At the DFT (PBE) level, ordered AlP$_{0.8}$Sb$_{0.2}$ (No. 44) shows a unit cell volume of 449.0 Å³, a number of atoms in the cell of 20 and a volume per atom of 22.45 Å³.
At the DFT (r2SCAN) level, Mg$_{2}$Pd$_{8}$Se (No. 71) shows a unit-cell volume (Z = 2) of 347.4 Å³.
At the r2SCAN+rVV10 level, ordered Zr$_{1.5}$Ti$_{0.5}$ZnN (No. 6) shows a conventional cell volume (8 atoms) of 120.4 Å³ and a volume per atom of 15.05 Å³.
At the BEEF-vdW level, Zn$_{3}$Ga$_{5}$ (No. 166) shows a conventional cell volume (hexagonal axes) of 438.1 Å³, a number of formula units Z of 3 and a volume per atom of 18.25 Å³.